[r2SCAN] UKRbO4 (space group I4mm, #107): energy separation between the two highest valence bands = 0.22 eV
[MS0] GeO2 (space group Pnma, #62): computed largest eigenvalue gap in the neighborhood of the Fermi level = 3.491 eV, computed highest occupied to lowest unoccupied eigenvalue gap = 3.491 eV; vs lab value: GeO2 (rutile, P42/mnm): band gap 4.68 eV